ThMoB4 in No. 65 by DFT-PBEsol -> volume of the unit cell 266.9 Å³, number of atoms in the cell 24
Y2Hf2O7 in C2/m by SevenNet-0 (machine-learned potential) -> volume of the unit cell 363.8 Å³, number of atoms in the cell 22
D024 ZrPd3 in P63/mmc by r2SCANh -> volume of the unit cell (Z = 4) 254.2 Å³
Pb4SnTe5 in R-3m by DFT (LDA) -> volume of the unit cell (hexagonal axes, 30 atoms) 953.1 Å³
La3RuSn2 in No. 62 by DFT (r2SCAN) -> volume of the unit cell (24 atoms) 725.5 Å³
Zn4AsPN6 in No. 8 by DFT (r2SCAN) -> volume of the unit cell (24 atoms) 262.9 Å³
Pt2Si in Fm-3m by DFT (r2SCAN) -> volume of the unit cell 184.8 Å³, number of formula units Z 4, volume per atom 15.40 Å³
LiMnS2 in C2/m by DFT (r2SCAN) -> volume of the unit cell (8 atoms) 131.4 Å³